compound, symmetry, functional, remark, result
potassium nonachloroditungstate(III), "P63/m, no. 176", r2SCAN+U+rVV10, -, unit-cell volume 733.0 Å³; number of formula units Z 2
TlYF6, "P21/m, no. 11", r²SCAN, -, conventional cell volume (16 atoms) 195.7 Å³; volume per atom 12.23 Å³
"europium(II,III) sulfide", "I-43d, no. 220", LDA, -, unit cell volume 572.9 Å³; number of formula units Z 4; volume per atom 20.46 Å³
SrZnCl4, "I41/a, no. 88", r²SCAN, -, unit cell volume 610.1 Å³; number of atoms in the cell 24
YCo2B2, "I4/mmm, no. 139", r²SCAN, -, conventional cell volume 117.5 Å³; number of atoms in the cell 10; volume per atom 11.75 Å³
TiMnFe4, "F-43m, no. 216", GGA-PBEsol, -, unit cell volume (Z = 4) 286.0 Å³
TlAlPAs, "P3m1, no. 156", GGA-PBEsol, -, unit cell volume 99.29 Å³; number of atoms in the cell 4
TaRuGe, "Pnma, no. 62", r²SCAN, -, volume of the unit cell (12 atoms) 183.7 Å³
InAs, P42/mnm, r2SCAN+rVV10, -, unit-cell volume (Z = 4) 237.1 Å³
InGa3P2As2, "Cm, no. 8", r²SCAN, -, cell volume 728.9 Å³; number of formula units Z 4
Cs2TlBiTe3, "P213, no. 198", r2SCAN+rVV10, -, volume of the unit cell 1229 Å³; number of atoms in the cell 28
ZrSnPtS6, "P3m1, no. 156", r2SCAN+rVV10, -, cell volume V 193.2 Å³; number of atoms in the cell 9
Sc3C4, "Immm, no. 71", r²SCAN, -, conventional cell volume 844.9 Å³; number of formula units Z 10
PbFe4S7, P1, r²SCAN, -, unit-cell volume (12 atoms) 278.5 Å³; volume per atom 23.21 Å³
WMoN2, "Pmm2, no. 25", MACE-MPA-0 (machine-learned potential), -, unit-cell volume 39.45 Å³; number of formula units Z 1
Lu4HfZrN6, C2/m, GGA-PBEsol, -, conventional cell volume (24 atoms) 297.9 Å³; volume per atom 12.41 Å³
In2Ga2As3N, "Pm, no. 6", GGA-PBEsol, -, unit-cell volume 174.4 Å³; number of formula units Z 1
La2CoSi, "R3m, no. 160", BEEF-vdW, -, "conventional cell volume (hexagonal axes, 12 atoms) 332.6 Å³; volume per atom 27.72 Å³"
Tc3C, "P63/mmc, no. 194", r²SCAN, -, unit-cell volume (Z = 2) 97.44 Å³; volume per atom 12.18 Å³
In6AlP7, "R3m, no. 160", GGA-PBEsol, -, "unit cell volume (hexagonal axes, 42 atoms) 1035 Å³; volume per atom 24.65 Å³"
Na3MnNp2Te6, "C2/m, no. 12", r2SCAN+rVV10, -, unit cell volume (Z = 2) 738.2 Å³
HfSSe, P3m1, LDA, -, unit cell volume (3 atoms) 66.61 Å³
C11H7N, "P21, no. 4", r2SCAN+D3(BJ), doubtful: the cell isn't fully relaxed, conventional cell volume 373.3 Å³; number of formula units Z 2
BiSBr, P63mc, r2SCAN+D3(BJ), -, unit cell volume 179.3 Å³; number of formula units Z 2; volume per atom 29.89 Å³
ZnAl2SeTe3, "P1, no. 1", PET-MAD-S 1.6+D3(BJ) (machine-learned potential), -, volume of the unit cell 200.1 Å³; number of formula units Z 1
SrTh3As4, Pmmm, r2SCAN+rVV10, -, unit cell volume 221.5 Å³; number of atoms in the cell 8
Ge3TaC, Pm-3m, PET-MAD-S 1.6 (machine-learned potential), -, volume of the conventional unit cell 76.15 Å³; number of formula units Z 1
CdAgPt2In2, "P-4m2, no. 115", vdW-DF-cx, -, conventional cell volume 128.1 Å³; number of formula units Z 1
Pb6SSe2Te3, "P3m1, no. 156", rev-vdW-DF2, -, unit cell volume (Z = 1) 503.6 Å³
MoZnAl2, I4/mmm, r²SCAN, -, volume of the conventional unit cell (Z = 2) 117.0 Å³
zirconium triselenide, "P21/m, no. 11", r2SCAN+rVV10, -, volume of the conventional unit cell (8 atoms) 192.6 Å³
monoclinic Cu2SiS3, -, HSE, -, volume of the unit cell (Z = 4) 425.4 Å³; volume per atom 17.72 Å³